Holes in BaMoO<sub>4</sub> (I4<sub>1</sub>/amd) was studied in r2SCAN+SOC, where its S (300 K, doping 1e+18 cm⁻³) equals 788 μV K⁻¹, its S (300 K, doping 1e+19 cm⁻³) equals 590 μV K⁻¹, its S (300 K, doping 1e+20 cm⁻³) equals 392 μV K⁻¹ and its S (300 K, doping 1e+21 cm⁻³) equals 198 μV K⁻¹.
A zirconium atom occupying a strontium lattice site in Sr<sub>2</sub>PdCu<sub>3</sub>Sn<sub>4</sub> (C222) (1-in-6 replacement) was studied in PET-OMAD-S (machine-learned potential), where its substitution energy equals 1.6 eV.
Ba<sub>3</sub>PaTi<sub>2</sub>O<sub>9</sub> (P-3m1) was studied in DFT-r2SCAN, where its mean Bader charge on barium atoms equals 1.57 e, its mean Bader charge on protactinium atoms equals 2.83 e, its mean Bader charge on titanium atoms equals 2.20 e and its mean Bader charge on oxygen atoms equals -1.33 e.
Within r2SCAN+rVV10 and r2SCAN, TlBiS<sub>2</sub> (R-3m) is found to have a frequency of the strongest IR mode of 87 cm-1, an integrated intensity of the strongest infrared absorption band of 2647 km/mol, an infrared intensity sum of 3527 km/mol and a highest LO frequency of the IR-active modes of 241 cm-1.
Measurements on PbI2 (P-3m1) find a static permittivity of 20.8 (at 0.5 to 1 MHz). Within r2SCAN and r2SCAN+rVV10, 4H-PbI2 (P63mc) is found to have a total (electronic + ionic) dielectric constant of 16.
The (111) surface of C15 HfNi<sub>2</sub> (Fd-3m) (Hf termination above Ni) was studied in DFT-r2SCAN, where its workfunction equals 4.2 eV.
Within DFT-r2SCAN, MgRh<sub>2</sub>In<sub>2</sub> (Imma) is found to have a Drude plasma frequency of 4.54 eV, an RMS Fermi velocity of 7.26 ×10⁵ m/s, a ρ<sub>0</sub> × λ of 18.2 ×10⁻¹⁶ Ω m², a smallest intraband plasma frequency of 3.93 eV, a maximum plasma frequency of 5.22 eV and a ρ × λ (best axis) of 14.3 ×10⁻¹⁶ Ω m².
Ti<sub>3</sub>O (P312) was studied in DFT-r2SCAN, where its average QTAIM atomic volume of Ti equals 14.7 Å³ and its average QTAIM atomic volume of O equals 10.0 Å³.
Experimentally, La (P63/mmc) has a bulk modulus of 24.8 GPa. Within HSE06+D3, dhcp La is found to have a bulk modulus B<sub>0</sub> of 25 GPa.
Within r2SCAN+rVV10, Cs<sub>2</sub>Yb<sub>2</sub>AsP (P4mm) is found to have a mean Bader charge on cesium atoms of 0.64 e, a mean Bader charge on ytterbium atoms of 1.32 e, a mean Bader charge on arsenic atoms of -1.94 e and a mean Bader charge on phosphorus atoms of -1.98 e.
Rb<sub>2</sub>TlNpF<sub>8</sub> (I-4m2) was studied in r2SCAN+U, where its closest Np–F contact distance equals 2.19 Å, its closest Rb–F contact distance equals 2.82 Å and its closest Tl–F contact distance equals 2.82 Å.
Within r2SCAN with HSE06 band edges, an oxygen self-interstitial in clinopyroxene ZnSiO<sub>3</sub> is found to have a ZPL of the conduction-band-to-defect transition (initial charge state -1) of 2.54 eV, a reorganisation energy λ for electron capture by a centre of charge -1 of 1.70 eV, a ⟨ħω⟩ (e⁻ capture, initial q = -1) of 81 meV, a lower bound to the Huang-Rhys S factor for electron capture at a centre in charge state -1 of 20.9 and a classical nonradiative multiphonon (NMP) barrier for electron capture in charge state -1 of 0.11 eV.
CaAu2Zn2Ga2 (R-3m) was studied in DFT-r2SCAN, where its electric field gradient (EFG) V<sub>zz</sub> at calcium nuclei equals -0.01 ×10²¹ V/m², its electric field gradient (EFG) V<sub>zz</sub> at zinc nuclei equals -1.05 ×10²¹ V/m², its (V<sub>xx</sub> − V<sub>yy</sub>)/V<sub>zz</sub> at the Zn site equals 0.00, its magnitude of e²qQ/h at the Zn site equals 3.09 MHz, its highest zero-field quadrupole resonance frequency of the Zn nuclei equals 0.928 MHz and its electric field gradient (EFG) V<sub>zz</sub> at gallium nuclei equals 13.4 ×10²¹ V/m².
SrSnSi (C2/m) was studied in DFT-r2SCAN, where its electric field gradient (EFG) V<sub>zz</sub> at silicon nuclei equals -2.78 ×10²¹ V/m² and its (V<sub>xx</sub> − V<sub>yy</sub>)/V<sub>zz</sub> at the Si site equals 0.08.
Within DFT-PBEsol, Ta<sub>2</sub>NiAu (P4mm) is found to have a formation energy from the elements of -0.2 eV atom⁻¹.
Within DFT-r2SCAN, AgTe2O6 (P-31m) is found to have an atomic volume of 14 Å^3/atom.
C14 ScMn2 (P63/mmc) was studied in r2SCAN0, where its spin moment per Mn atom equals 4.44 μB.
Within r2SCAN+U, V<sub>4</sub>W<sub>5</sub>O<sub>25</sub> (I-4) is found to have a calculated band gap of 1.5 eV.
Y<sub>2</sub>Pd<sub>3</sub> (Immm) was studied in DFT-r2SCAN, where its unscreened free-carrier plasma energy ħω_p equals 4.33 eV, its lowest unscreened intraband plasma energy over electric-field directions equals 4.15 eV, its lowest plasmon excitation energy equals 10.42 eV, its LSPR quality factor −ε′/ε″ (λ = 633 nm) equals 0.02, its solar absorptance of an opaque sample equals 46 % and its T<sub>vis</sub> of a 10 nm film equals 34 %.
Within DFT-r2SCAN, Sc2HfAs2 (P4/mbm) (remark: metallic, and in good metals electrons carry most of the heat) is found to have a B/G of 1.51, a speed of longitudinal sound waves of 5.26 km/s, a v<sub>t</sub> of 3.12 km/s, a v<sub>m</sub> of 3.46 km/s, a θ<sub>Debye</sub> of 383 K and a lower limit of lattice thermal conductivity of 0.89 W/mK.
YOsRhSi<sub>2</sub> (I-4m2) was studied in DFT-r2SCAN, where its atomic volume equals 16 Å^3/atom.
Within PET-OMAD-S (machine-learned potential), TaTi<sub>2</sub>W<sub>2</sub>Mo (Amm2) is found to have a Voigt–Reuss–Hill shear modulus of 53.28 GPa, an E<sub>Hill</sub> of 146.2 GPa, a Hill-averaged Poisson ratio of 0.372, a polycrystalline longitudinal sound velocity of 4.516 km/s, an aggregate shear-wave velocity V<sub>S</sub> of 2.038 km/s and a Debye temperature from elastic wave velocities of 271.7 K.
Within DFT-r2SCAN, Sr<sub>2</sub>AlGeBi (P2<sub>1</sub>/m) is found to have a mean nearest-neighbour distance of Bi of 2.878 Å.
Within DFT-r2SCAN, Ca<sub>2</sub>Pt<sub>2</sub>In (C2/c) is found to have a mean Bader charge on calcium atoms of 1.40 e, a mean Bader charge on platinum atoms of -1.39 e and a mean Bader charge on indium atoms of -0.01 e.